* ZFO (#141): WC magnetic moment 0.00 μB per formula unit